| Crystal | Space group | Method | Remark | Result |
|---|---|---|---|---|
| Sn₂BaO₅ | Pnma | HSE | - | unit cell volume 478.1 Å³; number of atoms in the cell 32 |
| RuAuF6 | R-3 | r²SCAN | not the ground state | volume of the conventional unit cell (hexagonal axes, 24 atoms) 348.3 Å³ |
| CoNi3Cu2In2 | Fmmm | r2SCAN+rVV10 | - | conventional cell volume (Z = 4) 414.0 Å³ |
| CrFe2Ni9 | P4/mmm | LDA | - | volume of the conventional unit cell 123.1 Å³; number of atoms in the cell 12 |
| ZrNbTa2Ge2 | P4mm | GGA-PBEsol | - | cell volume (6 atoms) 105.3 Å³ |
| Ti3Ru | Fm-3m | GGA-PBEsol | - | volume of the unit cell 241.4 Å³; number of formula units Z 4; volume per atom 15.09 Å³ |
| wurtzite cadmium(II) telluride | - | GGA-PBEsol | - | unit cell volume 136.9 Å³; number of formula units Z 2; volume per atom 34.23 Å³ |
| InPd₈Ni₆ | P3̄ | r²SCAN | - | conventional cell volume 408.0 Å³; number of formula units Z 2; volume per atom 13.60 Å³ |
| InCdAlO₄ | R3m | AM05 | - | unit cell volume (hexagonal axes, Z = 3) 261.9 Å³; volume per atom 12.47 Å³ |
| Rh | Fm-3m | r2SCAN+rVV10 | - | unit cell volume (4 atoms) 54.68 Å³ |
| ordered InP₀.₅Sb₀.₅ | R3m | LDA | - | unit cell volume (hexagonal axes, 24 atoms) 698.2 Å³ |
| Ni₂SrAsP | P4/nmm | r²SCAN | - | cell volume 175.3 Å³; number of formula units Z 2 |